When CoCuSn4 in P4/mmm is calculated with mBEEF, the E_form is -0.06 eV/atom.
We ran HSE06+D3 on Mg12Ga14Sn2Se21S14 in P-3 and found that its calculated Eg (with SOC) is 0.75 eV, its D_calc is 4.40 g/cc and its decomposition energy (negative if stable) is 38 meV per atom.
When rocksaline MgWN2 is calculated with r²SCAN+rVV10, the E_form is -1.14 eV/atom.
We ran r²SCAN with HSE06 band edges on the HfN/SiGe(100) contact (remark: this method failed its lab check) and found that its Schottky barrier Φn is 0.82 eV and its Schottky barrier Φp is 0.21 eV.
We ran r²SCAN+U on Cu5Mn2O10 in P-1 and found that its dNN(Mn–O) is 1.64 angstrom and its dNN(Cu–O) is 1.89 angstrom.
When defect chalcopyrite mercury gallium telluride is calculated with r²SCAN+rVV10, the average frequency weighted by the Hg partial VDOS is 62 cm-1, the average frequency weighted by the Ga partial VDOS is 161 cm-1 and the average frequency weighted by the Te partial VDOS is 107 cm-1.
When LiAcPH in P4/nmm is calculated with r²SCAN, the calculated electronic band gap is 1.03 eV.
When Ba3Rh4Zn4 in I-43m is calculated with r²SCAN, the barium electric field gradient (Vzz) is -10.7 ×10²¹ V/m², the electric field gradient asymmetry η at the barium nucleus is 0.00, the magnitude of CQ(Ba) is 61.2 MHz, the highest NQR transition frequency for Ba is 30.6 MHz, the rhodium electric field gradient (Vzz) is -9.22 ×10²¹ V/m² and the electric field gradient asymmetry η at the rhodium nucleus is 0.00.
We ran r²SCAN on B2CSe in I-42d and found that its lowest optical phonon frequency at Γ (imaginary shown as negative) is 248.6 cm-1.
We ran r²SCAN+U and HSE06 on K2NiF4 in I4/mmm and found that its maximum polar-mode LO frequency ωLO is 512 cm-1.
We ran r²SCAN on TiRhAl in P-62m and found that its dNN(Rh–Al) is 2.53 angstrom and its dNN(Ti–Rh) is 2.70 angstrom.
We ran r²SCAN on stannite copper zinc silicon selenide (temperature: 600 K) and found that its κL is 2.5 W m⁻¹ K⁻¹, its lattice thermal conductivity without isotope scattering is 2.5 W m⁻¹ K⁻¹, its κph with boundary scattering for 100 nm grains is 1.5 W m⁻¹ K⁻¹, its thermal diffusivity α (lattice only) is 1.3 mm²/s, its isochoric heat capacity Cv is 1.92 MJ/(m³ K) and its mode-heat-capacity-weighted average anharmonic linewidth as a percentage of frequency is 5.2.
We ran r²SCAN on half-Heusler ZrNiGe and found that its elastic constant C11 is 269 GPa, its elastic constant C12 is 90.1 GPa and its elastic constant C44 is 87.4 GPa.
When Li9SrCd3 in C2/m is calculated with r²SCAN, the volume per atom is 22.1 Å³ per atom.
We ran r²SCAN on InIrO4 in P2/c (at 300 K) and found that its ω at 50% κph accumulation (100 nm grains) is 86 cm-1 and its ω at 90% κph accumulation (100 nm grains) is 202 cm-1.
We ran r²SCAN+rVV10 on Ba3As4 in Fdd2 and found that its elastic constant C11 is 60.1 GPa, its elastic constant C12 is 26.4 GPa, its elastic constant C13 is 20.8 GPa, its elastic constant C22 is 58.9 GPa, its elastic constant C23 is 25.5 GPa and its elastic constant C33 is 70.7 GPa.
We ran EAM (force field) on TiW2MoCo8 in P3m1 and found that its volume per atom is 12.9 Å³ per atom.
When CaRuC in P4/nmm is calculated with PET-OMat-S (machine-learned potential) (remark: without LO-TO splitting), the maximum zone-center phonon frequency (no LO-TO splitting) is 481 cm-1.
We ran HSE06 on a chemically disordered alloy of BaW0.1Mo0.9O4 in I41/a and found that its calculated Eg (with SOC) is 5.59 eV, its calculated bandgap bowing coefficient b is 0.75 eV and its band gap bowing with SOC is 0.81 eV.
When Ba2Ca2P2S in I4/mmm is calculated with r²SCAN+rVV10 shifted to the HSE06 gap, the calculated excess of the optical onset over the energy gap is 0.08 eV, the direct-transition absorption onset at α = 10 × 10⁴ cm⁻¹ is 2.27 eV, the direct absorption coefficient at 589 nm is 6.0 per μm and the maximum theoretical PV efficiency for a 0.5-micrometer-thick absorber (direct absorption only) is 29.8 %.
We ran r²SCAN on Ca8N4Se in F-43m (remark: signs depend on the cell's orientation) and found that its piezo constant e14 is -0.58 C/m2.
We ran r²SCAN on Ru3ZnAl4 in P4/mmm and found that its mean atoms-in-molecules (AIM) basin volume for Ru is 23.4 Å³, its mean atoms-in-molecules (AIM) basin volume for Zn is 15.1 Å³ and its mean atoms-in-molecules (AIM) basin volume for Al is 5.7 Å³.
When MgSn2WO6 in R3 is calculated with HSE06, the magnetic moment is 0.00 μB/atom.
We ran r²SCAN+rVV10 with HSE06 band edges on GeTe(11-20) (R3m) with a MgCN2(11-20) (R-3m) overlayer and found that its Ev(MgCN2) - Ev(GeTe) is -2.41 eV and its Ec(MgCN2) - Ec(GeTe) is 1.92 eV.
We ran GGA-PBEsol on lead incorporated on the indium sublattice (PbIn) (site 2 of 2) in In2Al5As5Sb2 in Cm (substitution level 1/6) (remark: doubtful) and found that its net spin magnetic moment per cell is 0.333 μB and its largest local magnetic moment (spin contribution) is 0.041 μB.
We ran r²SCAN+rVV10 with HSE06 band edges on the Zr2Si(101) (I4/mcm)/CaF2(110) (Fm-3m) contact (remark: this method failed a lab check: a barrier's change between two metals on one substrate) and found that its Schottky barrier Φn is 2.32 eV and its Schottky barrier Φp is 7.17 eV.
We ran r²SCAN on LiBa2AlSi2 in Ibam and found that its mean atoms-in-molecules (AIM) basin volume for Li is 3.8 Å³, its mean atoms-in-molecules (AIM) basin volume for Ba is 30.8 Å³, its mean atoms-in-molecules (AIM) basin volume for Al is 10.6 Å³ and its mean atoms-in-molecules (AIM) basin volume for Si is 41.8 Å³.
We ran HSE06 + spin-orbit coupling on holes in LiGa in Fd-3m and found that its maximum S²σ/τ at 300 K is 6.0 ×10¹⁰ W/(m K² s), its maximum S²σ/τ at 600 K is 16 ×10¹⁰ W/(m K² s) and its maximum S²σ/τ at 900 K is 27 ×10¹⁰ W/(m K² s).
We ran r²SCAN+U on LiSrFeF6 in P21/c (at 300 K) and found that its lattice contribution to the thermal conductivity parallel to a is 1.7 W m⁻¹ K⁻¹, its lattice contribution to the b-axis thermal conductivity is 1.4 W m⁻¹ K⁻¹ and its lattice thermal conductivity along the c axis is 1.3 W m⁻¹ K⁻¹.
We ran r²SCAN on CdI3 in C2 and found that its cell parameter a is 13.12 angstrom, its b-axis length is 6.922 angstrom and its lattice constant c is 9.382 angstrom.
We ran GGA-PBEsol on ScTi3Sn7SbO16 in C2/m and found that its E_form is -2.10 eV/atom.
We ran r²SCAN + spin-orbit coupling on Ba5SrTe6 in C2/m and found that its ratio of electrical conductivity to relaxation time at 900 K without doping is 0.00023 ×10¹⁸ per Ω m s.